Computed values

Ca2SF2 (space group I4/mmm, no. 139)
functional: PET-MAD-S 1.6+D3(BJ) (machine-learned potential)
volume of the unit cell (Z = 2): 163.7 Å³

RuRh2In3 (space group P4/mmm, no. 123)
functional: GGA-PBEsol
conventional cell volume (6 atoms): 97.06 Å³

KBa7Cu4(AsO4)7(SO4) (space group Pm)
functional: HSE
volume of the unit cell (52 atoms): 898.0 Å³
volume per atom: 17.27 Å³

Y4Cu4O9 (space group R3m, no. 160)
functional: r²SCAN
unit cell volume (hexagonal axes, 51 atoms): 738.0 Å³
volume per atom: 14.47 Å³

Ba2ZnSeO6 (space group Fm-3m, no. 225)
functional: r²SCAN
unit cell volume (40 atoms): 507.3 Å³

CsFeI2Br (space group C2/m, no. 12)
functional: HISS
remark: doubtful: it relaxed to a cell whose proportions differ from the given one's by over 8%
unit cell volume (Z = 4): 891.8 Å³

Ni6TiGe4 (space group P-6m2, no. 187)
functional: GGA-PBEsol
conventional cell volume: 138.7 Å³
number of formula units Z: 1

ZrSiS (space group P4/nmm, no. 129)
functional: GGA-PBE
conventional cell volume: 102.7 Å³
number of atoms in the cell: 6